{"formula": "a-Al0.73Si0.27O1.635", "xc": "r2SCAN+rVV10", "remark": "a learned potential made the glass; this method failed its lab check; its conductivities tend to be low", "harmonic Allen-Feldman heat conductivity at 300 K [W/m·K]": 1.23, "Dth at 300 K [mm²/s]": 0.547}
{"formula": "Hf2AgZn3", "sg": "Fmmm, orthorhombic", "xc": "DFT-r2SCAN", "density of electronic states at εF [per eV per atom]": 0.69}
{"formula": "Y2ZnSe4", "sg": "Fd-3m, cubic", "case": "(110) face, half a plane of YSe2 termination above YZnSe2", "xc": "r2SCAN+rVV10", "γ_surf [J/m²]": 0.93}
{"formula": "Sr6HfO8", "sg": "Fm-3m, cubic", "xc": "DFT-r2SCAN", "static k value": 13.4}
{"formula": "Sr2ZnGa3", "sg": "Cm, monoclinic", "xc": "DFT-r2SCAN", "(ρλ)_max (worst transport axis) [×10⁻¹⁶ Ω m²]": 33.5}
{"formula": "Ge2Si", "sg": "P1, triclinic", "case": "C_Ge (site 2 of 8), site fraction 1/16", "xc": "r2SCAN+rVV10+SOC", "calculated HOMO-LUMO energy gap ΔEHL [eV]": 0.000}
{"formula": "InRhIrO6", "sg": "P-31c, trigonal", "xc": "DFT-r2SCAN", "number of electrons in occupied 5s states per In atom": 0.5, "occupied In 5s band centre relative to EF [eV]": -6.18, "number of electrons in occupied 5p states per In atom": 0.7, "occupied In 5p band centre relative to EF [eV]": -5.06, "number of electrons in occupied 4d states per Rh atom": 7.0, "occupied Rh 4d band centre relative to EF [eV]": -3.05}
{"formula": "BaBiO(AsO4)", "sg": "P-1, triclinic", "case": "electrons in the conduction band", "xc": "r2SCAN + spin-orbit coupling", "peak thermoelectric power factor per relaxation time at 300 K [×10¹⁰ W/(m K² s)]": 9.2, "peak thermoelectric power factor per relaxation time at 600 K [×10¹⁰ W/(m K² s)]": 17, "peak thermoelectric power factor per relaxation time at 900 K [×10¹⁰ W/(m K² s)]": 20}
{"formula": "amorphous Si84Mg16 oxynitride with 69% N", "xc": "r2SCAN+rVV10", "remark": "a learned potential made the glass", "Cahill–Pohl κ_min at 300 K [W/m·K]": 1.5, "high-temperature amorphous limit of thermal conductivity (Cahill–Pohl) [W/m·K]": 2.1, "longitudinal acoustic velocity [km/s]": 8.81, "S-wave velocity [km/s]": 5.10}
{"formula": "monoclinic Cu2GeS3", "sg": "Cc", "case": "holes", "xc": "r2SCAN + spin-orbit coupling", "remark": "The undoped crystal's own electrons and holes change the coefficient by 10 μV/K or more up to 10¹⁹ per cm³ at 600 K and up to 10¹⁹ at 900 K, and the second set's often at heavier doping and lower temperature too. Those values, of which some even have their sign reversed, hang on the gap, and on giving electrons and holes the same relaxation time. r2SCAN usually makes a gap too narrow. HSE06 gives these bands a gap of 1.20 eV", "thermoelectric power at 600 K and a carrier density of 1e+18 cm⁻³ [μV K⁻¹]": 174, "thermoelectric power at 600 K and a carrier density of 1e+19 cm⁻³ [μV K⁻¹]": 470, "thermoelectric power at 600 K and a carrier density of 1e+20 cm⁻³ [μV K⁻¹]": 291, "thermoelectric power at 600 K and a carrier density of 1e+21 cm⁻³ [μV K⁻¹]": 126}
{"formula": "RbRuF6 (rubidium hexafluororuthenate(V))", "sg": "R-3m, rhombohedral", "xc": "DFT-r2SCAN", "energy above the ground-state hull [meV atom⁻¹]": 0.0, "crystal binding energy relative to isolated atoms [eV per atom]": 3.93, "crystallographic density Dx [g/cm3]": 3.85}
{"formula": "Ga2Si2S3O3", "sg": "P1, triclinic", "xc": "DFT-PBEsol", "enthalpy of formation [eV per atom]": -1.28}
{"formula": "NdNi4In", "sg": "F-43m, cubic", "xc": "AM05+U", "net magnetization [μ_B/atom]": 0.50}
{"formula": "Ti5Mo3Al4N4", "sg": "P3m1, trigonal", "xc": "DFT-HSE06", "enthalpy of formation [eV per atom]": -0.88}
{"formula": "Fe2SiGe", "sg": "P21, monoclinic", "experiment": "FeSi0.5Ge0.5 (alloy, P213): saturation moment per atom 0.1 μB (polycrystal, spontaneous moment)", "xc": "DFT-PBEsol", "net magnetization [μ_B/atom]": 0.45}
{"formula": "CoSb2-type iridium dinitride", "case": "biaxially strained by +2.4% in the (010) plane", "xc": "DFT-PBEsol", "lowest Γ-point phonon frequency excluding acoustic modes (imaginary reported as negative) [1/cm]": 166.7}
{"formula": "Ga4SnO8", "sg": "C2/m", "case": "no spin", "xc": "r2SCAN+rVV10", "average volume per atom [Å^3/atom]": 11.4}
{"formula": "Os3Be17", "sg": "Im-3, cubic", "xc": "DFT-r2SCAN", "Os-5d N(EF) per eV per Os atom": 0.36}
{"formula": "C2H12Al2N2", "sg": "P21/c, monoclinic", "xc": "PBEsol+D3(BJ)", "calculated E_gap [eV]": 4.43}
{"formula": "CeHf3O8", "sg": "P-1, triclinic", "case": "V_Ce", "xc": "r2SCAN with HSE06 band edges", "trap level Et − Ev (0/+1) [eV]": 1.15, "trap depth Ec − Et (0/+1) [eV]": 2.77, "trap level Et − Ev (−1/0) [eV]": 1.48, "trap depth Ec − Et (−1/0) [eV]": 2.44}
{"formula": "Zr3TiO8", "sg": "P-43m", "case": "-0.8% biaxial strain in the (001) plane", "xc": "DFT-HSE06", "calculated E_gap [eV]": 5.17}
{"formula": "RhPS4", "sg": "P-1, triclinic", "case": "300 K", "xc": "r2SCAN+rVV10", "median speed of heat-carrying phonons along the lowest-κ direction [km/s]": 1.0, "median relaxation time of heat-carrying phonons along the lowest-κ direction [ps]": 16}
{"formula": "LiBiPd2O4", "sg": "P4/nmm", "case": "holes", "xc": "r2SCAN + spin-orbit coupling", "remark": "The undoped crystal's own electrons and holes change the coefficient by 10 μV/K or more up to 10¹⁸ per cm³ at 600 K and up to 10¹⁹ at 900 K, and the second set's often at heavier doping and lower temperature too. Those values, of which some even have their sign reversed, hang on the gap, and on giving electrons and holes the same relaxation time. r2SCAN usually makes a gap too narrow. HSE06 gives these bands a gap of 1.66 eV", "thermoelectric power at 900 K and a carrier density of 1e+18 cm⁻³ [μV K⁻¹]": -87, "thermoelectric power at 900 K and a carrier density of 1e+19 cm⁻³ [μV K⁻¹]": 315, "thermoelectric power at 900 K and a carrier density of 1e+20 cm⁻³ [μV K⁻¹]": 250, "thermoelectric power at 900 K and a carrier density of 1e+21 cm⁻³ [μV K⁻¹]": 107}
{"formula": "Li3IrO4", "sg": "Cmmm, orthorhombic", "xc": "DFT-r2SCAN", "G [GPa]": 57, "Young modulus [GPa]": 144}
{"formula": "Sr2PdAg3Ga4", "sg": "P-4m2", "xc": "DFT-r2SCAN", "density of electronic states at εF [per eV per atom]": 0.50}
{"formula": "LaRh2SnGe", "sg": "P4/nmm, tetragonal", "case": "(100) face, LaRh2SnGe termination above LaRh2SnGe", "xc": "DFT-r2SCAN", "vertical relaxation of surface lanthanum (negative towards the centre of the slab) [Å]": -0.26, "vertical relaxation of surface tin (negative towards the centre of the slab) [Å]": 0.36, "vertical relaxation of surface germanium (negative towards the centre of the slab) [Å]": -0.09}
{"formula": "Sr2RhRuO6", "sg": "R-3, rhombohedral", "xc": "DFT-r2SCAN", "ratio of bulk to shear moduli (K/G)": 2.74, "speed of sound (longitudinal) [km/s]": 6.42, "shear wave velocity [km/s]": 3.18, "Debye-averaged speed of sound [km/s]": 3.57, "TD [K]": 463, "minimum lattice thermal conductivity [W/m·K]": 1.3}
{"formula": "Ti2Se3S", "sg": "Pm, monoclinic", "xc": "r2SCAN+rVV10", "calculated E_gap [eV]": 0.00}
{"formula": "alpha-dicalcium diphosphate", "case": "positive charge carriers (holes)", "xc": "r2SCAN + spin-orbit coupling", "remark": "The holes are so heavy that they may hop rather than move in bands, which the calculation assumes", "thermoelectric power at 600 K and a carrier density of 1e+18 cm⁻³ [μV K⁻¹]": 808, "thermoelectric power at 600 K and a carrier density of 1e+19 cm⁻³ [μV K⁻¹]": 610, "thermoelectric power at 600 K and a carrier density of 1e+20 cm⁻³ [μV K⁻¹]": 412, "thermoelectric power at 600 K and a carrier density of 1e+21 cm⁻³ [μV K⁻¹]": 212}
{"formula": "Rb2K2Ag2AsP", "sg": "Pm, monoclinic", "xc": "r2SCAN+rVV10", "remark": "doubtful", "harmonic average of the effective mass of holes over crystal directions [m_e]": 3.021}
{"formula": "HT-TiPtGe", "sg": "Pnma, orthorhombic", "case": "biaxially strained by -2.25% in the (001) plane", "xc": "DFT-r2SCAN", "average volume per atom [Å^3/atom]": 15.2}
{"formula": "BaCa2Cu2Ge2", "sg": "R-3m, rhombohedral", "xc": "DFT-r2SCAN", "remark": "metallic, and in good metals electrons carry most of the heat", "ratio of bulk to shear moduli (K/G)": 1.60, "speed of sound (longitudinal) [km/s]": 4.08, "shear wave velocity [km/s]": 2.38, "Debye-averaged speed of sound [km/s]": 2.64, "TD [K]": 271, "minimum lattice thermal conductivity [W/m·K]": 0.58}